First-principles data

formula	symmetry	theory	density ρ [g/cm3]	crystal binding energy relative to isolated atoms [eV atom⁻¹]
Zn4KAs3	#123	r2SCAN+rVV10	5.12	2.48